compound & symmetry & case & method & remark & result \\
\hline
tetragonal CsIn3 & I-4m2 & - & r²SCAN & - & shear modulus G 15.9 GPa; elastic modulus (E) 39.5 GPa; lateral contraction ratio ν 0.24; crystal density 5.53 g/cm³; bulk modulus of elasticity 25.4 GPa; universal elastic anisotropy index 0.79 \\
orthorhombic CoSn2 & Cmce & - & r²SCAN & - & number of 3d electrons per cobalt atom in filled states 8.1; Co 3d-band center vs. EF (occupied states) -1.49 eV; number of 5s electrons per tin atom in filled states 1.4; Sn 5s-band center vs. EF (occupied states) -7.53 eV; number of 5p electrons per tin atom in filled states 2.6; Sn 5p-band center vs. EF (occupied states) -3.73 eV \\
GaN & - & +2.4% uniaxial strain along [11-20], other dimensions held & r²SCAN & - & ΔE vs. the undeformed cell 6.830 meV atom⁻¹; applied uniaxial stress (σ > 0 for tension) 8.097 GPa \\
tetragonal YCo4Si2 & P42/mnm & (201) face & r²SCAN & - & electron work function 4.1 eV \\
orthorhombic LaMoB4 & Pbam & - & r²SCAN & - & formation enthalpy -0.5 eV atom⁻¹ \\
triclinic Ba2Ir2As2N & P-1 & - & r²SCAN & - & elastic constant C24 5.0 GPa; elastic constant C25 6.3 GPa; elastic constant C26 -20.9 GPa; elastic constant C34 3.6 GPa; elastic constant C35 0.2 GPa; elastic constant C36 7.6 GPa \\
Nb2MoIr & P4/mmm & - & r²SCAN & - & perceptual lightness L* 84; CIELAB red-green coordinate a* 1; color parameter b* 7; metric chroma C*ab 7 \\
monoclinic wolframite-type CuWO4 & P2/c & - & Boltzmann equation in r²SCAN+U & without scattering by spins & ratio of κph along the most conductive direction to that along the least conductive (300 K, Boltzmann equation, r²SCAN+U) 1.85; minimum over directions of the lattice thermal conductivity κl at room temperature from Boltzmann transport using r2SCAN with a Hubbard U correction 5.00 W/(m K); average lattice thermal conductivity at room temperature from the Boltzmann transport equation with r2SCAN+U 6.93 W/(m K) \\
trigonal Y3P2Bi & P-3m1 & - & PET-OMat-S (machine-learned potential) & - & c44 48.43 GPa; Poisson's ratio (Hill) 0.305; longitudinal sound speed in the polycrystalline material 4.385 km/s; shear sound speed (polycrystalline) 2.321 km/s; Debye temperature from elastic wave velocities 262.9 K \\
tetragonal Tl3InTe4 & I-42m & temperature: 600, bands: hse06, carriers: electrons, doping: 19 & strained cells' stresses (r²SCAN+rVV10) & - & P-wave modulus M as provided to AMSET 47 GPa \\
cubic MoMn4Ga & F-43m & - & r²SCAN & - & volume-normalized absorption cross section of a small nanosphere in water (400–700 nm) 10 μm²/μm³; volume-normalized absorption cross section of a small nanosphere in water (700–1350 nm) 3.0 μm²/μm³ \\
monoclinic AgInGa4Te8 & C2 & at 600 K & r²SCAN+rVV10 & - & cubic-to-harmonic force ratio in percent at classical thermal displacements 28; percent 4-phonon contribution to τ⁻¹ of heat-carrying phonons 21; percent of lattice heat conduction due to interband phonon tunneling 9 \\
tetragonal Ti2Fe2Rh2InAl & P-4m2 & - & BEEF-vdW & - & density of states within about 0.2 eV of the Fermi energy 0.198 states/eV per atom \\
monoclinic C6H6CuN8O4 & P21/c & - & r²SCAN+rVV10 & - & effective density of states for holes at room temperature 1.8e+21 per cm³; energy offset ΔE to the next same-spin valence band 0.00 eV; absolute VBM↑–VBM↓ separation 0.55 eV \\
rhombohedral Ag3Au3Ge10P12 & R3m & temperature: 300 & r²SCAN+rVV10 & - & c-axis lattice thermal conductivity at room temperature from the Boltzmann transport equation with r2SCAN 0.70 W/(m K) \\
triclinic TlPuSiS4 & P-1 & - & r²SCAN+rVV10 & - & local magnetic moment on Pu 4.76 μ_B \\
orthorhombic Y2Ir3Si4 & Cmce & - & r²SCAN & - & interband ε2 averaged over 800–2500 nm 31 \\
SrAgGe3 & I4mm & - & r²SCAN & - & formation enthalpy -0.3 eV atom⁻¹ \\
orthorhombic ZrCuAl & Imma & - & r²SCAN & - & ε″ (interband, 0.5 eV) 56; ε″ (interband, 0.75 eV) 47; ε″ (interband, 1 eV) 40; ε″ (interband, 1.25 eV) 34; ε″ (interband, 1.5 eV) 28; ε″ (interband, 2 eV) 17 \\
Mn13Si3 & P4mm & (001) surface, ending in 4 Mn over Mn2Si & r²SCAN & - & electron work function 4.1 eV \\
Cs5PtAs2 & P63/mmc & - & r²SCAN+rVV10 & - & computed energy gap including spin-orbit interaction 0.00 eV \\
monoclinic BaPtAs2 & Cm & - & r²SCAN+rVV10 & - & 450 nm reflectance 42 %; 550 nm reflectance 42 %; 633 nm reflectance 44 %; 650 nm reflectance 45 % \\
triclinic K2Fe(SO4)2·2H2O & P-1 & - & r²SCAN+U & - & average K vibrational frequency ωav 123 1/cm; average Fe vibrational frequency ωav 195 1/cm; average H vibrational frequency ωav 1705 1/cm; average S vibrational frequency ωav 676 1/cm; average O vibrational frequency ωav 479 1/cm \\
rhombohedral Sr6N2Te3 & R-3c & - & r²SCAN+rVV10 & - & F_vib(50 K) 27 meV atom⁻¹; F_vib(100 K) 22 meV atom⁻¹; F_vib(200 K) -2 meV atom⁻¹; F_vib(298 K) -37 meV atom⁻¹; F_vib(600 K) -186 meV atom⁻¹; F_vib(1000 K) -444 meV atom⁻¹ \\
hexagonal CaNbB4 & P6/mmm & (11-20) face, 7.7 Å film & SOGGA & - & electron work function 3.5 eV \\
Sr8PtCu2 & C2/m & - & r²SCAN+rVV10 & - & number of 5d electrons per platinum atom in filled states 9.6; Pt 5d-band center vs. EF (occupied states) -3.23 eV; number of 3d electrons per copper atom in filled states 9.9; Cu 3d-band center vs. EF (occupied states) -2.90 eV \\
monoclinic C7H4N2O2Se & P21 & - & r²SCAN+rVV10 & - & electron effective mass along the b axis 7.3 m_0; effective mass of electrons along the crystallographic a axis 11 m_0 \\
Cu2CoAlO4 & P-3m1 & - & HSE06 & - & computed Eg^dir 3.31 eV \\
Ba6N3HBr2 & P-3m1 & - & r²SCAN+rVV10 & - & electron band mass 0.69 m_0 \\
monoclinic Ca2MgSn3Te6 & C2/m & - & r²SCAN+rVV10 shifted to the HSE06 gap & - & n(0) 3.50; ε∞ 12.3; 589 nm refractive index 4.57; birefringence Δn at long wavelengths 0.066; double refraction for 589 nm light 0.337; photon energy at which the direct absorption coefficient reaches 1 μm⁻¹ 1.57 eV \\
monoclinic CuGaTeSe & Cc & - & r²SCAN & - & hole Fröhlich mass 0.35 m_0; Fröhlich effective mass for electrons 0.081 m_0 \\
CoPdTe4 & C2/m & - & r²SCAN+rVV10 & - & width of the hyperbolic frequency range 0.00 eV; interband ε2 averaged over 800–2500 nm 37 \\